crystal, symmetry, functional, remark, result
rock-salt TiC, -, DFT-PBE, -, unit-cell volume (8 atoms) 81.52 Å³
Ga4Pt9Mn6, No. 123, DFT-r2SCAN, -, unit cell volume 288.2 Å³; number of formula units Z 1
CuRh2Ta, No. 225, optB86b-vdW, -, volume of the conventional unit cell (Z = 4) 227.9 Å³
Mg2STe, I-42d, DFT (LDA), -, cell volume V (16 atoms) 434.0 Å³; volume per atom 27.13 Å³
AlFe8Ti3, No. 156, DFT-r2SCAN, doubtful, cell volume V (12 atoms) 156.8 Å³
TaNb2GeO8, No. 25, SevenNet-l3i5 (machine-learned potential), doubtful: it relaxed to a cell whose proportions differ from the given one's by over 8%, cell volume 137.2 Å³; number of formula units Z 1
MgV8(PO4)12, P1, r2SCAN+U, -, unit cell volume 829.4 Å³; number of atoms in the cell 69
SnAg2BeTe3S, No. 1, PET-OMat-S (machine-learned potential), -, cell volume (8 atoms) 227.0 Å³; volume per atom 28.38 Å³
MoWO6, No. 123, DFT-PBEsol, -, cell volume (8 atoms) 109.7 Å³
NaGaSe2, R-3m, WC, -, conventional cell volume (hexagonal axes) 258.0 Å³; number of formula units Z 3
SrAsH, No. 160, DFT-r2SCAN, -, "unit cell volume (hexagonal axes, Z = 3) 201.7 Å³; volume per atom 22.41 Å³"
AlInSb2, No. 156, DFT-HSE06, -, unit-cell volume (4 atoms) 128.3 Å³
FeCo, No. 166, DFT-PBEsol, -, volume of the unit cell (hexagonal axes) 65.26 Å³; number of atoms in the cell 6
In2B2PSbAs2, No. 6, AM05, -, unit cell volume 163.9 Å³; number of formula units Z 1
Li3(N3)Br2, C2/m, DFT-r2SCAN, -, volume of the unit cell (Z = 2) 255.7 Å³
InAl2Sc3Y2N8, No. 25, MACE-MPA-0 (machine-learned potential), -, cell volume V 189.1 Å³; number of formula units Z 1
PdPtGe2, No. 31, DFT-PBE, -, unit-cell volume 133.6 Å³; number of atoms in the cell 8
NbNi, P4/mmm, AM05, -, unit cell volume 27.42 Å³; number of atoms in the cell 2
GaTi4Hf2CsSi9Te2, No. 115, DFT-r2SCAN, -, unit-cell volume 343.3 Å³; number of atoms in the cell 19
Sn8CuAu, No. 21, DFT-PBE, -, cell volume (20 atoms) 507.7 Å³
W7Hg3As2S12, No. 174, DFT-HSE06, -, volume of the conventional unit cell 845.3 Å³; number of formula units Z 1
Rh3Sc4Y2B6, No. 191, DFT-r2SCAN, -, unit cell volume (Z = 1) 205.1 Å³; volume per atom 13.67 Å³
C10Cl8, No. 14, PBEsol+D3(BJ), -, cell volume 582.0 Å³; number of formula units Z 2; volume per atom 16.17 Å³
Ga2Se2Te, No. 12, DFT-PBEsol, -, unit-cell volume 237.8 Å³; number of formula units Z 2